Calculated properties

r2SCAN predicts that ZrTa<sub>2</sub>Mn<sub>3</sub> (P4/mmm) has a minimum Ta–Mn interatomic distance of 2.62 angstrom and a minimum Zr–Mn interatomic distance of 2.75 angstrom.
r2SCAN gives La<sub>2</sub>Pd<sub>5</sub>Sn (I4mm) a D(E<sub>F</sub>) with spin-orbit interaction of 0.12 per eV per atom.
optPBE-vdW predicts that Fe<sub>4</sub>Co<sub>3</sub> (I4/mmm) (remark: doubtful: it includes the strain energy of another functional's geometry) has a formation energy per atom of 0.0 eV atom⁻¹.
r2SCAN predicts that a neutral Sc vacancy in Sc4RhIn3 (P4/mmm) has a change in net magnetic moment per vacancy of 1.52 μB.
r2SCAN+rVV10 predicts that AuBrF<sub>6</sub> (P2<sub>1</sub>) has an energy above the convex hull of 0.0 meV per atom, an atomization energy per atom of 2.40 eV atom⁻¹, a ρ<sub>calc</sub> of 5.35 g/cc and a ΔH<sub>f</sub> (incl. SOC) of -1.085 eV atom⁻¹.
r2SCAN gives Hg6S2Se3Te (P3m1) (remark: without LO-TO splitting) an ω<sub>max</sub>(Γ) of 257 1/cm.
PBEsol gives BaNb<sub>7</sub>O<sub>9</sub> (P4/mmm) a net magnetization of 0.0 μB/atom.
r2SCAN with HSE06 band edges predicts that Li on Sr's site in SrCuAs (P63/mmc) has a (0/−1) charge transition level above the VBM of 0.01 eV and a (0/−1) charge transition level below the CBM of 0.53 eV.
r2SCAN predicts that Rh<sub>5</sub>Pt<sub>4</sub>Zn (Pmmm) has an imaginary part of the interband dielectric function at 0.5 eV of 222, an imaginary part of the interband dielectric function at 0.75 eV of 108, an imaginary part of the interband dielectric function at 1 eV of 81, an imaginary part of the interband dielectric function at 1.25 eV of 54, an imaginary part of the interband dielectric function at 1.5 eV of 39 and an imaginary part of the interband dielectric function at 2 eV of 25.
r2SCAN gives HfTi<sub>2</sub>Ir<sub>2</sub>In<sub>3</sub> (Amm2) an EFG V<sub>zz</sub> (Ti) of 5.08 ×10²¹ V/m² and a Ti-site field-gradient asymmetry parameter of 0.38.
r2SCAN predicts that YPbSn (Cmcm) has an unscreened Drude plasma frequency ħω_p of 5.41 eV, a smallest principal value of unscreened ħω_p of 4.57 eV, a first (lowest) plasmon energy of 13.52 eV, a Q<sub>LSP</sub> (−ε′/ε″) at 633 nm of 0.41, a fraction of incident sunlight absorbed by an opaque specimen of 34 % and a T<sub>vis</sub> of a 10 nm film of 26 %.
HSE06 gives SrHfGe<sub>2</sub>O<sub>6</sub> (F-43m) (constrained to the SrHfPb<sub>2</sub>O<sub>6</sub> lattice) (remark: doubtful) an orientationally averaged effective hole mass (harmonic average) of 1.421 m_e.
PET-OMAD, anharmonic (SCPH), at 300 K, on a structure that the potential relaxed and DFT didn't gives Y<sub>8</sub>HfTi<sub>3</sub>Sn<sub>4</sub>O<sub>28</sub> (P2/m) (temperature: 300) a MLIP-based SCPH volume V at room temperature of 12.42 Å3/atom.
r2SCAN+U predicts that Ba<sub>2</sub>CuZnMn<sub>2</sub>F<sub>14</sub> (C2/c) has a volume of 13 Å3/atom.
HSE06 gives Zr<sub>3</sub>NiCu<sub>2</sub>Al<sub>3</sub> (P-62m) (remark: without LO-TO splitting) an ω<sub>max</sub>(Γ) of 350 1/cm.
r2SCAN predicts that α-strontium metasilicate has a stiffness coefficient c<sub>44</sub> of 58.1 GPa, a stiffness coefficient c<sub>55</sub> of 59.6 GPa, a stiffness coefficient c<sub>66</sub> of 40.8 GPa, a stiffness coefficient c<sub>15</sub> of 0.2 GPa, a stiffness coefficient c<sub>25</sub> of -3.4 GPa and a stiffness coefficient c<sub>35</sub> of 4.6 GPa.